MnPd₆Sb (P4/mmm) was studied in PBEsol, where its current-weighted average electron MFP ⟨ℓ⟩ at room temperature equals 8.6 nm and its absolute value of the transport spin polarization equals 0.0 %. FeNi₃ (Pmmn) was studied in PBEsol, where its current-weighted average electron MFP ⟨ℓ⟩ at room temperature equals 57 nm and its spin polarisation of the current towards the majority spin equals 95 %. ScMn₂Si₂ (I4/mmm) was studied in PBEsol, where its current-weighted average electron MFP ⟨ℓ⟩ at room temperature equals 6.8 nm and its absolute value of the transport spin polarization equals 0.0 %.